DFT results

r²SCAN run on Sc₂MoGe₂ (P4/mbm) finished: nearest neighbours (Ge–Ge) = 2.56 Å, nearest neighbours (Mo–Ge) = 2.67 Å, nearest neighbours (Sc–Ge) = 2.69 Å
r²SCAN run on GdAgOSe (P4bm) finished: nearest neighbours (Gd–O) = 2.27 Å, nearest neighbours (Ag–Se) = 2.61 Å
r²SCAN run on MnPt₅Au₂ (I4/mmm) finished: nearest neighbours (Mn–Pt) = 2.74 Å, nearest neighbours (Pt–Pt) = 2.74 Å, nearest neighbours (Au–Au) = 2.80 Å
r²SCAN+rVV10 run on NiInHfTe₃ (P2₁/m) finished: nearest neighbours (Ni–Te) = 2.54 Å, nearest neighbours (Hf–Te) = 2.80 Å, nearest neighbours (In–Te) = 3.23 Å